[DFT-r2SCAN] NaBiSn₂O₆ (sodium bismuth tin oxide) (space group Imm2): conventional cell volume = 255.3 Å³, number of atoms in the cell = 20
[PET-OMat-S (machine-learned potential)] Hf₂P₂SeTe (space group Imm2): volume of the unit cell (12 atoms) = 243.0 Å³
[PET-MAD-S 1.6 (machine-learned potential)] As₄GeHg₂Sn (space group I4̄): volume of the conventional unit cell = 430.5 Å³, number of formula units Z = 2
[MACE-MPA-0 (machine-learned potential)] V-Mn compound VMn₂ (space group Fd3̄m): cell volume V (24 atoms) = 282.0 Å³, volume per atom = 11.75 Å³
[SevenNet-0+D3(BJ) (machine-learned potential)] BiSSbSeTe (space group Cm): cell volume V (20 atoms) = 558.8 Å³, volume per atom = 27.94 Å³
[DFT-r2SCAN] Cs₇Cu₆F₁₉ (cesium copper fluoride) (space group P2₁/c): cell volume V = 1133 Å³, number of formula units Z = 2, volume per atom = 17.71 Å³
[PET-MAD-S 1.6 (machine-learned potential)] C₂SiTi (space group P6₃mc): cell volume V (8 atoms) = 93.52 Å³, volume per atom = 11.69 Å³
[r²SCAN+rVV10] RbErS₂ (rubidium erbium sulfide) (space group R3̄m): conventional cell volume (hexagonal axes) = 315.7 Å³, number of atoms in the cell = 12
[DFT-PBEsol] Ta-Co compound TaCo₂ (space group Fd3̄m): unit cell volume = 292.6 Å³, number of atoms in the cell = 24
[MACE-MPA-0 (machine-learned potential)] Ni3Sn4 (space group C2/m): cell volume V (14 atoms) = 256.3 Å³
[DFT-PBEsol] Ca₂Bi₂O₇ (calcium bismuth oxide) (space group Imma): volume of the conventional unit cell = 622.1 Å³, number of atoms in the cell = 44
[DFT-PBEsol] pyrite-type lead dioxide (space group Pa3̄): conventional cell volume = 155.6 Å³, number of atoms in the cell = 12
[DFT-r2SCAN] Zr-Os-Al compound Zr₆Os₇Al₁₆ (space group Fm3̄m): unit cell volume = 1870 Å³, number of atoms in the cell = 116
[DFT-HSE06] Cu₃PbSe₂Te₂ (space group Fmm2): cell volume V (32 atoms) = 824.2 Å³
[r²SCAN+U] B₈BiFe₆O₂₄Y (space group P2): unit cell volume (Z = 1) = 402.8 Å³, volume per atom = 10.07 Å³
[DFT-PBEsol] HfZrNb₂Ge₂ (hafnium zirconium niobium germanide) (space group I4mm): unit cell volume = 215.6 Å³, number of formula units Z = 2
[rVV10] POF (space group P21): cell volume (Z = 2) = 95.34 Å³
[rev-vdW-DF2] Ca₂Al₂S₅ (calcium aluminum sulfide) (space group P3̄m1): cell volume V = 201.4 Å³, number of atoms in the cell = 9, volume per atom = 22.37 Å³
[BEEF-vdW] Mo6PtAg (space group Pm-3): conventional cell volume (8 atoms) = 128.0 Å³
[DFT-PBE] CGe₂Pb₂Ta (space group P3m1): volume of the conventional unit cell = 136.8 Å³, number of formula units Z = 1
[DFT-PBEsol] vacancy-ordered double perovskite cesium platinum iodide: volume of the conventional unit cell (36 atoms) = 1437 Å³
[CHGNet 0.3.0 (machine-learned potential)] SSeTeZn₃ (space group Cm): unit cell volume (Z = 2) = 293.1 Å³
[PET-OMat-S (machine-learned potential)] Co-Ni compound Co₃Ni₂ (space group C2/m): cell volume V (Z = 2) = 108.0 Å³
[DFT-r2SCAN] U2O2Te (space group P-3m1): cell volume = 102.7 Å³, number of atoms in the cell = 5